First-principles data

Mg2 Os2 P1 (P4/mbm, tetragonal); r2SCAN+SOC; conventional cell volume: 160.8 Å³; number of atoms in the cell: 10
As6 Mn3 Ni20 (Fm-3m, cubic); GGA-PBE; volume of the unit cell (Z = 4): 1470 Å³
Hg1 S1 Te3 Zn3 (P3m1, trigonal); Stillinger-Weber (force field); volume of the conventional unit cell (8 atoms): 216.8 Å³
pyrochlore Y2Ge2O7 (Fd-3m); GGA-PBE; volume of the unit cell (88 atoms): 1006 Å³; volume per atom: 11.43 Å³
Hf1 Se6 Ti1 Zr1 (Cm, monoclinic); rev-vdW-DF2; unit-cell volume (Z = 2): 429.5 Å³
1T-hafnium disulfide (P-3m1, trigonal); optB88-vdW; unit cell volume (Z = 1): 67.41 Å³; volume per atom: 22.47 Å³
Cd3 S1 Se3 Te1 Zn2 (Cm, monoclinic); Stillinger-Weber (force field); unit cell volume: 522.2 Å³; number of atoms in the cell: 20
orthorhombic perovskite barium titanate; PET-MAD-S 1.6 (machine-learned potential); unit cell volume (10 atoms): 130.2 Å³
Si3 Sn1 (Cm, monoclinic); GFN1-xTB (tight binding); cell volume: 193.0 Å³; number of formula units Z: 2
Cu2 Hg1 S2 Se2 Sn1 (P1, triclinic); GAM; volume of the conventional unit cell: 403.1 Å³; number of formula units Z: 2
H6 K2 Li1 Sc1 (Fm-3m, cubic); GGA-PBE; cell volume: 568.0 Å³; number of formula units Z: 4
Co1 La2 O6 Re1 (Fm-3m, cubic); r²SCAN; cell volume: 495.6 Å³; number of atoms in the cell: 40
corundum-type manganese(III) oxide; GGA-PBE; unit cell volume (hexagonal axes, 30 atoms): 302.8 Å³
Fe1 O6 Pb1 Pu1 (P-31c, trigonal); r2SCAN+U; cell volume V (18 atoms): 264.8 Å³
Al6 As5 P1 (P3m1, trigonal); GGA-PBE; unit cell volume (Z = 1): 276.9 Å³; volume per atom: 23.07 Å³
RuPt (P4/mmm); DFT-LDA; unit-cell volume: 27.63 Å³; number of formula units Z: 1